Computed values

When CsSr2Br5 in Immm is calculated with r²SCAN+rVV10, the elastic constant (C44) is 11.3 GPa, the elastic constant (C55) is 11.8 GPa and the elastic constant (C66) is 6.6 GPa.